Simulation summary

| Formula | Space group | System | Theory | Remark | Computed band gap E_g [eV] |
|---|---|---|---|---|---|
| CH4N2S | P21/c, no. 14 | at 8 GPa | HSE06+D3 | doubtful: two programs disagree under rVV10 | 4.8 |